Computed values

InPd₄Ca₅ (space group P4/mmm) by DFT (r2SCAN) → hyperbolic bandwidth 0.00 eV, avg. Im ε_inter for λ from 800 to 2500 nm 31
AgCu₇ (space group Cmmm) by DFT (r2SCAN) → hyperbolic bandwidth 0.00 eV, avg. Im ε_inter for λ from 800 to 2500 nm 1.4
Ag₃Y₃SbS₈ (space group R3̄m) by DFT (r2SCAN) → hyperbolic bandwidth 0.29 eV, avg. Im ε_inter for λ from 800 to 2500 nm 0.68
YTe3 (space group Cmcm) by r2SCAN+rVV10 → hyperbolic bandwidth 1.92 eV, avg. Im ε_inter for λ from 800 to 2500 nm 17
Ni6Sb2P (space group P-62m) by DFT (r2SCAN) → hyperbolic bandwidth 0.00 eV, avg. Im ε_inter for λ from 800 to 2500 nm 31
Ti₈C₃N₄ (space group C2/m) by DFT (r2SCAN) → hyperbolic bandwidth 0.00 eV, avg. Im ε_inter for λ from 800 to 2500 nm 34
Pt₂MgSc₃ (space group Pmc2₁) by DFT (r2SCAN) → hyperbolic bandwidth 0.00 eV, avg. Im ε_inter for λ from 800 to 2500 nm 35
LaAgAu (space group Immm) by DFT (r2SCAN) → hyperbolic bandwidth 0.00 eV, avg. Im ε_inter for λ from 800 to 2500 nm 37
Hf3Zr2In2 (space group C2/m) by DFT (r2SCAN) → hyperbolic bandwidth 0.00 eV, avg. Im ε_inter for λ from 800 to 2500 nm 41
GaPt (space group Pnma) by DFT (r2SCAN) → hyperbolic bandwidth 0.00 eV, avg. Im ε_inter for λ from 800 to 2500 nm 13
Ta3Mo2Ir (space group P4/mmm) by DFT (r2SCAN) → hyperbolic bandwidth 0.00 eV, avg. Im ε_inter for λ from 800 to 2500 nm 52
LaMgAg2Al (space group I-4m2) by DFT (r2SCAN) → hyperbolic bandwidth 0.00 eV, avg. Im ε_inter for λ from 800 to 2500 nm 34